First-principles data

compound	space group	functional	frequency of the highest polar LO mode [cm^-1]
YTa(PO4)2(SO4)	Cc	r2SCAN	1335
La(SO4)Cl	P21/c	r2SCAN	1273
V3InO8	P1	r2SCAN+U and HSE06	1025
Ba2Mn2OSe2F2	I4/mmm	r2SCAN and HSE06	431
FeTi2O10P2	P2_1/c	r2SCAN+U and HSE06	1223
Ba3Sb2O6	P-1	r2SCAN	699
Lu2CCl2	R-3m	r2SCAN and r2SCAN+rVV10	590
Sc3PdAg3O8	C2/m	r2SCAN	644
InRbTe2	I4/mcm	r2SCAN and r2SCAN+rVV10	178
CrAgO3F	C2/m	r2SCAN	1018
Al3AgAs2Te2	P-4m2	r2SCAN and r2SCAN+rVV10	381
Cu2C4N2H3SCl	P-1	r2SCAN and r2SCAN+rVV10	3187
ThSO6H2	Pnma	r2SCAN	3737
Cs3PuO4(OH)2·3H2O	C2/c	r2SCAN and HSE06	3716
RuBi4I2	I4/m	r2SCAN and r2SCAN+rVV10	217
Sc2CuB4O10	P2_1/c	r2SCAN and HSE06	1306